First-principles data

At the r2SCAN+rVV10 level, RbFe2Se3 (space group Cmcm) (600 K) shows a frequency ω at which the normalized cumulative κL reaches 50% of 42 cm-1 and a frequency ω at which the normalized cumulative κL reaches 90% of 192 cm-1.
At the r2SCAN level, BiScS3 (space group R3c) (300 K) shows a frequency ω at which the normalized cumulative κL reaches 50% of 32 cm-1 and a frequency ω at which the normalized cumulative κL reaches 90% of 150 cm-1.
According to r2SCAN+U+rVV10, NiCo5O12 (space group P-1) (600 K) has a frequency ω at which the normalized cumulative κL reaches 50% of 150 cm-1 and a frequency ω at which the normalized cumulative κL reaches 90% of 332 cm-1.
At the r2SCAN level, Ca2SnO4 (space group Imma) (at 600 K) shows a frequency ω at which the normalized cumulative κL reaches 50% of 66 cm-1 and a frequency ω at which the normalized cumulative κL reaches 90% of 204 cm-1.
At the r2SCAN+U level, CoSn(BO3)2 (space group R-3) (at 600 K) shows a frequency ω at which the normalized cumulative κL reaches 50% of 94 cm-1 and a frequency ω at which the normalized cumulative κL reaches 90% of 233 cm-1.
At the r2SCAN level, Ba2CuIrO6 (space group I4/m) (300 K) shows a frequency ω at which the normalized cumulative κL reaches 50% of 57 cm-1 and a frequency ω at which the normalized cumulative κL reaches 90% of 158 cm-1.
At the r2SCAN+U level, MnTaWO6 (space group P42nm) (300 K) shows a frequency ω at which the normalized cumulative κL reaches 50% of 62 cm-1 and a frequency ω at which the normalized cumulative κL reaches 90% of 190 cm-1.
At the r2SCAN level, Mg2AlTaN4 (space group Pmn21) (600 K) shows a frequency ω at which the normalized cumulative κL reaches 50% of 69 cm-1 and a frequency ω at which the normalized cumulative κL reaches 90% of 234 cm-1.
At the r2SCAN+U level, Ni3Se4O10Cl2 (space group C2/m) (300 K) shows a frequency ω at which the normalized cumulative κL reaches 50% of 43 cm-1.
At the r2SCAN level, Ba2CuTeO6 (space group I4/mmm) (300 K) shows a frequency ω at which the normalized cumulative κL reaches 50% of 78 cm-1 and a frequency ω at which the normalized cumulative κL reaches 90% of 285 cm-1.
At the r2SCAN level, MnInAlS4 (space group I-4) (300 K) shows a frequency ω at which the normalized cumulative κL reaches 50% of 37 cm-1 and a frequency ω at which the normalized cumulative κL reaches 90% of 84 cm-1.
According to r2SCAN+rVV10, SrMgSe2 (space group R-3m) (600 K) has a frequency ω at which the normalized cumulative κL reaches 50% of 75 cm-1 and a frequency ω at which the normalized cumulative κL reaches 90% of 140 cm-1.
According to r2SCAN, TiRu3O8 (space group Immm) (600 K) has a frequency ω at which the normalized cumulative κL reaches 50% of 89 cm-1 and a frequency ω at which the normalized cumulative κL reaches 90% of 228 cm-1.
According to r2SCAN, pyrite-type PtP2 (300 K) has a frequency ω at which the normalized cumulative κL reaches 50% of 93 cm-1 and a frequency ω at which the normalized cumulative κL reaches 90% of 153 cm-1.
At the r2SCAN+rVV10 level, antifluorite Rb2O (space group Fm-3m) (at 300 K) shows a frequency ω at which the normalized cumulative κL reaches 50% of 56 cm-1 and a frequency ω at which the normalized cumulative κL reaches 90% of 108 cm-1.
At the r2SCAN+rVV10 level, KAgTe (space group P63/mmc) (at 300 K) shows a frequency ω at which the normalized cumulative κL reaches 50% of 33 cm-1 and a frequency ω at which the normalized cumulative κL reaches 90% of 76 cm-1.
At the r2SCAN level, BiBO3 (space group P21/c) (600 K) shows a frequency ω at which the normalized cumulative κL reaches 50% of 43 cm-1 and a frequency ω at which the normalized cumulative κL reaches 90% of 319 cm-1.
At the r2SCAN+rVV10 level, Ag2InAlTe4 (space group I-4) (at 300 K) shows a frequency ω at which the normalized cumulative κL reaches 50% of 17 cm-1 and a frequency ω at which the normalized cumulative κL reaches 90% of 57 cm-1.
At the r2SCAN level, CaSiP2 (space group P41212) (300 K) shows a frequency ω at which the normalized cumulative κL reaches 50% of 57 cm-1 and a frequency ω at which the normalized cumulative κL reaches 90% of 165 cm-1.
At the r2SCAN+U level, YMoO3 (space group Pnma) (300 K) shows a frequency ω at which the normalized cumulative κL reaches 50% of 91 cm-1 and a frequency ω at which the normalized cumulative κL reaches 90% of 446 cm-1.
At the r2SCAN level, Ba3MgPt2O9 (space group P63/mmc) (300 K) shows a frequency ω at which the normalized cumulative κL reaches 50% of 51 cm-1 and a frequency ω at which the normalized cumulative κL reaches 90% of 124 cm-1.
At the r2SCAN+U level, triclinic BiNiO3 (600 K) shows a frequency ω at which the normalized cumulative κL reaches 50% of 42 cm-1 and a frequency ω at which the normalized cumulative κL reaches 90% of 198 cm-1.
At the r2SCAN level, ZnIn2O4 (space group Pnma) (600 K) shows a frequency ω at which the normalized cumulative κL reaches 50% of 57 cm-1 and a frequency ω at which the normalized cumulative κL reaches 90% of 173 cm-1.
At the r2SCAN+rVV10 level, InSnSe (space group P-3m1) (600 K) shows a frequency ω at which the normalized cumulative κL reaches 50% of 34 cm-1 and a frequency ω at which the normalized cumulative κL reaches 90% of 68 cm-1.
At the r2SCAN+rVV10 level, RhSeF (space group C2/m) (600 K) shows a frequency ω at which the normalized cumulative κL reaches 50% of 72 cm-1 and a frequency ω at which the normalized cumulative κL reaches 90% of 145 cm-1.
At the r2SCAN level, Pr(SO4)(OH) (space group P21/c) (at 300 K) shows a frequency ω at which the normalized cumulative κL reaches 50% of 53 cm-1 and a frequency ω at which the normalized cumulative κL reaches 90% of 161 cm-1.
According to r2SCAN, FeON (space group I4/mmm) (300 K) has a frequency ω at which the normalized cumulative κL reaches 50% of 112 cm-1 and a frequency ω at which the normalized cumulative κL reaches 90% of 245 cm-1.
According to r2SCAN, SrCaN2 (space group C2/m) (300 K) has a frequency ω at which the normalized cumulative κL reaches 50% of 66 cm-1 and a frequency ω at which the normalized cumulative κL reaches 90% of 187 cm-1.
According to r2SCAN, BiB2O4F (space group P32) (600 K) has a frequency ω at which the normalized cumulative κL reaches 50% of 44 cm-1 and a frequency ω at which the normalized cumulative κL reaches 90% of 617 cm-1.
According to r2SCAN, Sr2VN3 (space group C2/c) (600 K) has a frequency ω at which the normalized cumulative κL reaches 50% of 89 cm-1 and a frequency ω at which the normalized cumulative κL reaches 90% of 449 cm-1.
At the r2SCAN level, KCrSnS4 (space group Pm) (at 300 K) shows a frequency ω at which the normalized cumulative κL reaches 50% of 48 cm-1 and a frequency ω at which the normalized cumulative κL reaches 90% of 172 cm-1.
According to r2SCAN+rVV10, BaSrMgAs2 (space group Cmc21) (at 600 K) has a frequency ω at which the normalized cumulative κL reaches 50% of 37 cm-1 and a frequency ω at which the normalized cumulative κL reaches 90% of 98 cm-1.